Computed values

BaCaPdO3 (C2/c) was studied in MACE-MPA-0 (machine-learned potential) (remark: doubtful: the cell and its end members may not have kept one structure), where its energy relative to the composition-weighted average of Ba2PdO3 and Ca2PdO3 in their Immm forms equals 77.72 meV atom⁻¹.